DFT results

According to rMS-RPBEl, Ni3CoNb2Si4 (C222) has a volume of the conventional unit cell (Z = 2) of 255.7 Å³. At the LDA+U level, LiSbSn2O6 (R3) shows a volume of the conventional unit cell (hexagonal axes) of 366.5 Å³ and a number of formula units Z of 3. At the DFT-r2SCAN level, Pb3MgSe2Te2 (Cmm2) shows a volume of the conventional unit cell of 505.0 Å³ and a number of formula units Z of 2. According to DFT-r2SCAN, GaAuTi6 (Pm-3) has a volume of the conventional unit cell of 130.6 Å³ and a number of atoms in the cell of 8. At the rev-vdW-DF2 level, SnPbSeS (P4/nmm) shows a volume of the conventional unit cell of 215.6 Å³, a number of formula units Z of 2 and a volume per atom of 26.95 Å³. At the DFT-r2SCAN level, AuAg3Mg4 (Im-3m) shows a volume of the conventional unit cell (Z = 2) of 285.4 Å³. At the DFT-r2SCAN level, CoPt3 (Pm-3m) shows a volume of the conventional unit cell of 58.01 Å³, a number of atoms in the cell of 4 and a volume per atom of 14.50 Å³. At the DFT-HSE06 level, V4Ga6Ca5O24 (I4122) shows a volume of the conventional unit cell (Z = 4) of 1875 Å³ and a volume per atom of 12.02 Å³. According to DFT-r2SCAN, Ir3Ti5 (Im-3m) has a volume of the conventional unit cell of 239.7 Å³, a number of formula units Z of 2 and a volume per atom of 14.98 Å³. According to DFT (LDA), HgLi2GeS2Se2 (Fmm2) has a volume of the conventional unit cell of 695.1 Å³ and a number of atoms in the cell of 32. According to DFT-r2SCAN, Y4In5Se3 (C2/m) has a volume of the conventional unit cell (24 atoms) of 605.8 Å³. At the r2SCAN+rVV10 level, PmP2O6Br (P21) shows a volume of the conventional unit cell of 950.4 Å³ and a number of atoms in the cell of 60. At the DFT-PBE level, ScHf2O6 (P42/mnm) shows a volume of the conventional unit cell (18 atoms) of 232.2 Å³. At the PET-OMat-S+D3(BJ) (machine-learned potential) level, ordered AlP0.5As0.25Sb0.25 (Pm) shows a volume of the conventional unit cell of 183.3 Å³, a number of atoms in the cell of 8 and a volume per atom of 22.91 Å³. According to r2SCAN+rVV10, MnVTe4 (P2/m) has a volume of the conventional unit cell of 160.4 Å³ and a number of formula units Z of 1. According to PBEsol+D3(BJ), stannite Cu2CdSnS4 (I-42m) has a volume of the conventional unit cell (16 atoms) of 324.5 Å³. According to r2SCAN+D3(BJ), PtZr2HfSe8 (Pm) has a volume of the conventional unit cell of 290.8 Å³ and a number of atoms in the cell of 12. At the DFT (LDA) level, ordered Si0.5Ge0.5 (P3m1) shows a volume of the conventional unit cell (8 atoms) of 164.7 Å³. At the SevenNet-0 (machine-learned potential) level, SnAgEr (F-43m) shows a volume of the conventional unit cell (Z = 4) of 304.2 Å³. According to PET-OMAD-S (machine-learned potential), Al3AsSb2 (P-4m2) has a volume of the conventional unit cell of 323.3 Å³ and a number of atoms in the cell of 12. At the DFT-r2SCAN level, GeVAsO6 (P312) shows a volume of the conventional unit cell (9 atoms) of 99.33 Å³ and a volume per atom of 11.04 Å³. At the PET-OMAD-S (machine-learned potential) level, NbTaN (Cm) shows a volume of the conventional unit cell of 236.8 Å³ and a number of atoms in the cell of 18. According to DFT-r2SCAN, Nb4TiZrN6 (C2) has a volume of the conventional unit cell of 258.9 Å³, a number of formula units Z of 2 and a volume per atom of 10.79 Å³. At the DFT-r2SCAN level, Sr2SiF8 (C2/m) shows a volume of the conventional unit cell of 310.6 Å³ and a number of formula units Z of 2.